Calculated properties

Crystal, Symmetry, Functional, Result
tetragonal MgCuAgSiSe4, #82, PBEsol, unit cell volume (16 atoms) 367.8 Å³
monoclinic Ge2STe2Se, #8, rVV10, unit-cell volume 381.2 Å³; number of formula units Z 2